InGa3Sb2 (space group P-3m1) | SevenNet-l3i5 (machine-learned potential) | cell volume V: 148.5 Å³ | number of formula units Z: 1
Al2SSe2 (space group Cc) | PET-MAD-S 1.6 (machine-learned potential) | cell volume (Z = 4): 486.7 Å³
K2U7O22 (space group Pbam) | DFT-r2SCAN | volume of the unit cell (Z = 2): 993.9 Å³
Li2Ag4Te3 (space group P3m1) | r2SCAN+D4 | conventional cell volume (Z = 1): 215.5 Å³ | volume per atom: 23.94 Å³
La5LuO9 (space group Cm) | DFT-PBEsol | unit-cell volume: 463.6 Å³ | number of atoms in the cell: 30
ordered Sr0.5Ca1.5Li (space group P4mm) | DFT-PBEsol | cell volume V: 215.5 Å³ | number of atoms in the cell: 6
TaSeS (space group R3m) | DFT (LDA) | cell volume (hexagonal axes): 174.4 Å³ | number of atoms in the cell: 9
PtCuAl (space group F-43m) | DFT-r2SCAN | volume of the unit cell: 197.7 Å³ | number of atoms in the cell: 12 | volume per atom: 16.47 Å³
Al2PN (space group P-4m2) | DFT-PBE | unit cell volume: 60.38 Å³ | number of atoms in the cell: 4
Ag3NiF6 (space group P4/mmm) | r2SCAN+U | cell volume V: 141.5 Å³ | number of atoms in the cell: 10
orthorhombic perovskite yttrium cobaltite | r2SCAN+rVV10 | volume of the conventional unit cell (20 atoms): 202.6 Å³
ordered In0.5Ga0.5N (space group Pmc2_1) | PET-OMat-S+D3(BJ) (machine-learned potential) | unit-cell volume (8 atoms): 108.0 Å³
ordered ZnS0.4Se0.4Te0.2 (space group Imm2) | DFT (LDA) | volume of the unit cell (20 atoms): 438.4 Å³
Pb2TeS (space group R-3m) | DFT-PBEsol | volume of the unit cell (hexagonal axes): 351.8 Å³ | number of atoms in the cell: 12
Ta2Mo3 (space group I4/mmm) | DFT (LDA) | volume of the unit cell (Z = 2): 158.8 Å³ | volume per atom: 15.88 Å³
ZrSeTe (space group P3m1) | PBE+D3(BJ) | unit cell volume (Z = 1): 78.75 Å³